Calculated properties

## Li2Sr2AlN3 [P3m1, trigonal]
r2SCAN+rVV10 results
cell volume (Z = 1): 103.8 Å³
volume per atom: 12.98 Å³

## Ba2MgMn3N4 [P-6m2, hexagonal]
DFT (r2SCAN) results
unit-cell volume (Z = 1): 150.6 Å³

## MgAu2 [Cmcm, orthorhombic]
DFT (r2SCAN) results
cell volume V: 208.7 Å³
number of atoms in the cell: 12

## In4AsSb3 [P3m1, trigonal]
SevenNet-0 (machine-learned potential) results
volume of the conventional unit cell (8 atoms): 278.1 Å³

## SrPtF6 [R-3m]
DFT (r2SCAN) results
unit-cell volume (hexagonal axes): 319.0 Å³
number of formula units Z: 3

## Heusler ZrPd2Al
PET-OMat-S (machine-learned potential) results
conventional cell volume: 269.5 Å³
number of atoms in the cell: 16

## LiPbAlP2 [Pmmm, orthorhombic]
DFT-PBEsol results
unit cell volume (5 atoms): 118.3 Å³

## TiTaSi4 [F222, orthorhombic]
DFT-PBE results
conventional cell volume (Z = 4): 346.2 Å³
volume per atom: 14.42 Å³

## SnSi2Ge3 [Imm2, orthorhombic]
DFT (LDA) results
cell volume: 274.5 Å³
number of atoms in the cell: 12

## SiGe [P-6m2, hexagonal]
WC results
unit cell volume: 85.66 Å³
number of atoms in the cell: 4
volume per atom: 21.41 Å³

## Mo3Se4Te2 [P-3m1, trigonal]
rVV10 results
unit cell volume: 206.9 Å³
number of atoms in the cell: 9

## Ga2AlP3 [P3m1, trigonal]
DFT (r2SCAN) results
unit-cell volume (Z = 2): 244.3 Å³
volume per atom: 20.36 Å³

## bcc Ar [Im-3m, cubic]
r2SCAN+D3(BJ)-ATM results
volume of the conventional unit cell (2 atoms): 76.56 Å³

## YBiF6 [Amm2, orthorhombic]
DFT (r2SCAN) results
cell volume: 203.5 Å³
number of atoms in the cell: 16

## Ba4Fe4O11 [Cm, monoclinic]
DFT (r2SCAN) results
unit-cell volume: 531.2 Å³
number of atoms in the cell: 38
volume per atom: 13.98 Å³

## Cu8Si [F-43m]
DFT (r2SCAN) results
unit cell volume: 2926 Å³
number of formula units Z: 28